| crystal | symmetry | case | method | remark | result | measured |
|---|---|---|---|---|---|---|
| Ir5Al4Ge | P4/mmm, #123 | -1% uniaxial strain along [110] | WC | - | density of states within about 0.2 eV of the Fermi level 0.313 states/eV per atom | - |
| Zr4InB2S | P-6m2, #187 | - | LDA | - | density of states within about 0.2 eV of the Fermi level 0.498 states/eV per atom | - |
| alpha-bismuth | - | - | r2SCAN+D3(BJ) | doubtful: the k-mesh, or the interpolation on it, may be too coarse | density of states within about 0.2 eV of the Fermi level 0.070 states/eV per atom | - |
| YFe2GeP | I4mm, #107 | +2.4% uniaxial strain along [110] | TPSS | - | density of states within about 0.2 eV of the Fermi level 0.522 states/eV per atom | - |
| L12 CrPt3 | - | -1.5% biaxial strain in the (110) plane | BEEF-vdW | - | density of states within about 0.2 eV of the Fermi level 1.156 states/eV per atom; mean Fermi velocity 3.261 10⁵ m/s; spin polarisation near the Fermi level 55.07 %; largest spin moment on one atom 2.709 μB | unstrained CrPt3 (Pm-3m): ordered moment = 2.22 μB (for Cr, 300 K, ordered alloy) |
| Y2LuInO | P4/mmm | - | r2SCAN | - | density of states within about 0.2 eV of the Fermi level 0.618 states/eV per atom; Drude plasma energy (mean over directions) 3.917 eV; Drude plasma energy (in the basal plane) 4.025 eV; Drude plasma energy (along c) 3.691 eV; resistivity times mean free path, ρλ (mean over directions) 14.35 10⁻¹⁶ Ω m²; resistivity times mean free path, ρλ (in the basal plane) 13.69 10⁻¹⁶ Ω m² | - |
| palladium disulfide | Pnnm, #58 | - | PBEsol | - | density of states within about 0.2 eV of the Fermi level 0.548 states/eV per atom | - |
| In2Sn | Fm-3m, #225 | on the lattice of In2Ge | LDA | doubtful | density of states within about 0.2 eV of the Fermi level 0.200 states/eV per atom | - |
| Hf6NiGe2 | P-62m, #189 | -0.5% uniaxial strain along [0001] | HSE06 | - | density of states within about 0.2 eV of the Fermi level 0.549 states/eV per atom | - |
| InGa2BSb4 | R3m, #160 | - | AM05 | - | density of states within about 0.2 eV of the Fermi level 0.064 states/eV per atom | - |
| CaIrSn3 | I4mm, #107 | - | r2SCAN+SOC | - | density of states within about 0.2 eV of the Fermi level 0.374 states/eV per atom | - |
| ordered Hf0.5Ti1.5MoPt | I4mm, #107 | -1.2% biaxial strain in the (110) plane | vdW-DF2 | - | density of states within about 0.2 eV of the Fermi level 0.699 states/eV per atom; energy relative to the unstrained cell 4.152 meV/atom; mean in-plane stress, positive in tension -2.969 GPa | - |